Calculated properties

With r²SCAN+U, we obtain for monoclinic CrLi$_3$O$_8$V$_4$ (C2/m) a VB effective density of states at 300 K of 7.4e+19 cm⁻³, a splitting between the top valence band and the next same-spin band of 0.28 eV and a depth of the opposite-spin valence-band top below the VBM of 0.14 eV.
Calculations on trigonal CaCuF$_6$Sr (P$\bar{3}$1c) with r²SCAN yield a VB effective density of states at 300 K of 1.4e+21 cm⁻³, a splitting between the top valence band and the next same-spin band of 0.00 eV and a depth of the opposite-spin valence-band top below the VBM of 0.71 eV.
With r²SCAN+rVV10, we obtain for triclinic C$_{10}$H$_{14}$MnN$_4$O$_8$ (P$\bar{1}$) a VB effective density of states at 300 K of 8.4e+20 cm⁻³, a splitting between the top valence band and the next same-spin band of 0.15 eV and a depth of the opposite-spin valence-band top below the VBM of 2.55 eV.
Calculations on trigonal Br$_6$CsPuRb (P$\bar{3}$1c) with r²SCAN+rVV10 yield a VB effective density of states at 300 K of 2.8e+20 cm⁻³, a splitting between the top valence band and the next same-spin band of 0.02 eV and a depth of the opposite-spin valence-band top below the VBM of 0.31 eV.
With r²SCAN+U, we obtain for Tl2CdUBr8 (P2/m) a VB effective density of states at 300 K of 1.1e+20 cm⁻³, a splitting between the top valence band and the next same-spin band of 0.03 eV and a depth of the opposite-spin valence-band top below the VBM of 0.13 eV.
With r²SCAN, we obtain for rhombohedral Cs$_3$La$_3$O$_8$Pu (R$\bar{3}$m) a VB effective density of states at 300 K of 2.5e+20 cm⁻³, a splitting between the top valence band and the next same-spin band of 0.01 eV and a depth of the opposite-spin valence-band top below the VBM of 1.74 eV.
With r²SCAN+U+rVV10, we obtain for triclinic C$_{14}$H$_{18}$N$_2$Ni$_2$O$_{14}$ (P$\bar{1}$) a VB effective density of states at 300 K of 5.5e+20 cm⁻³ and a splitting between the top valence band and the next same-spin band of 0.16 eV.
With r²SCAN+U, we obtain for orthorhombic Br$_7$Ce$_2$Na$_2$ (Imm2) a VB effective density of states at 300 K of 1.5e+21 cm⁻³ and a splitting between the top valence band and the next same-spin band of 1.05 eV.
Calculations on triclinic CuMn$_2$O$_8$P$_2$ (P$\bar{1}$) with r²SCAN+U yield a VB effective density of states at 300 K of 1.2e+20 cm⁻³, a splitting between the top valence band and the next same-spin band of 0.24 eV and a depth of the opposite-spin valence-band top below the VBM of 0.93 eV.
With r²SCAN+U, we obtain for monoclinic Fe$_2$O$_8$Rb$_7$ (P2$_1$/c) a VB effective density of states at 300 K of 6.5e+20 cm⁻³, a splitting between the top valence band and the next same-spin band of 0.00 eV and a depth of the opposite-spin valence-band top below the VBM of 0.71 eV.
With r²SCAN+rVV10, we obtain for rhombohedral Ba$_3$GdS$_6$Sc (R$\bar{3}$c) a VB effective density of states at 300 K of 8e+19 cm⁻³, a splitting between the top valence band and the next same-spin band of 0.00 eV and a depth of the opposite-spin valence-band top below the VBM of 0.06 eV.
With r²SCAN, we obtain for monoclinic Co$_3$(C$_4$O$_4$)$_2$(OH)$_2$ (C2/m) a VB effective density of states at 300 K of 1.4e+20 cm⁻³, a splitting between the top valence band and the next same-spin band of 0.25 eV and a depth of the opposite-spin valence-band top below the VBM of 0.31 eV.
Calculations on triclinic F$_{13}$K$_2$ (P$\bar{1}$) with r²SCAN yield a VB effective density of states at 300 K of 1.5e+21 cm⁻³, a splitting between the top valence band and the next same-spin band of 0.13 eV and a depth of the opposite-spin valence-band top below the VBM of 0.00 eV.
With r²SCAN+rVV10, we obtain for In3NpBr7 (Cm) a VB effective density of states at 300 K of 1.1e+19 cm⁻³, a splitting between the top valence band and the next same-spin band of 0.35 eV and a depth of the opposite-spin valence-band top below the VBM of 0.10 eV.
Calculations on rhombohedral Cl$_8$K$_2$Mn$_3$ (R$\bar{3}$m) with r²SCAN+U+rVV10 yield a VB effective density of states at 300 K of 9.8e+19 cm⁻³, a splitting between the top valence band and the next same-spin band of 0.06 eV and a depth of the opposite-spin valence-band top below the VBM of 1.07 eV.